Simulation summary

Q: What does r²SCAN give for a neutral Ga vacancy in Mg2GaPN4 (Pmn21) (Ga-rich)?
A: The net magnetic moment change Δμ is 3 μB.

Q: What does r2SCAN+U give for a neutral Ba vacancy in Ba3FeSbO7 (I4mm) (site 2a at 0 0 0.37, Ba-rich)?
A: The net magnetic moment change Δμ is 0.0 μB.

Task: estimate the r²SCAN result for a neutral vacant Ge site (Va_Ge) in CdAg₄Ge₂S₇ (#9) (site 4a at 0.14 0.18 0.71, Ge-rich).
Answer: net magnetic moment change Δμ 0.0 μB

Task: estimate the r2SCAN+rVV10 result for a neutral vacant Mg site (Va_Mg) in Mg₄TeSe₂S (#115) (site 2g at 0 0.5 0.15, Mg-rich).
Answer: net magnetic moment change Δμ 0.0 μB

Q: What does r2SCAN+rVV10 give for a neutral Ge vacancy in GeSe2 (Fdd2) (site 16b at 0.12 0.14 -0.02, Ge-rich)?
A: The net magnetic moment change Δμ is 0.0 μB.

Task: estimate the r2SCAN+rVV10 result for a neutral vacant C site (Va_C) in C₁₂H₈CdN₈S₂ (#2) (site 2i at 0.46 0.51 0.35, C-rich).
Answer: net magnetic moment change Δμ 0.0 μB

Q: What does r²SCAN give for a neutral Hf vacancy in Sr6HfO8 (Fm-3m) (Hf-rich)?
A: The net magnetic moment change Δμ is 0.0 μB.

Task: estimate the r2SCAN+U result for a neutral vacant vanadium site (Va_V) in VO₂ (#51) (site 2f at 0.25 0.5 0.73, V-rich).
Answer: net magnetic moment change Δμ -5 μB

Q: What does r2SCAN+U give for a neutral vacant O site (Va_O) in Fe₂P₂O₇ (#2) (site 1a at 0 0 0, O-rich)?
A: The net magnetic moment change Δμ is 0.0 μB.